Simulation summary

Formula & Symmetry & Functional & Result \\
\hline
MoCoB & Pnma, no. 62 & r2SCAN meta-GGA & distance to the convex hull 5 meV/atom; E_coh per atom 5.90 eV atom⁻¹; DOS(E_F) 0.26 per eV per atom; unrenormalized Sommerfeld coefficient γ_0 1.86 mJ/(mol K²); volumetric mass density 9.11 g/cm^3 \\
Ba2CaO3 & P-3m1 & r2SCAN meta-GGA & S_vib at 50 K 20.4 J/(mol K); S_vib at 100 K 63.6 J/(mol K); S_vib at 200 K 138.0 J/(mol K); S_vib at 298 K 190.8 J/(mol K); S_vib at 600 K 290.4 J/(mol K); S_vib at 1000 K 366.0 J/(mol K) \\